Computed values

r2SCAN predicts that Cs2S2O8 (P21/c) has a conventional cell volume (24 atoms) of 440.6 Å³.